r2SCAN gives Ti2Pd3Au [P4mm, #99] an energy above hull of 0.0 meV/atom, a cohesive energy of 4.83 eV/atom, a states at Fermi level of 0.35 per eV per atom, an unenhanced Sommerfeld coefficient of 4.98 mJ/(mol K²), a density of 10.86 g/cm³ and a formation energy with spin-orbit coupling of -0.653 eV/atom.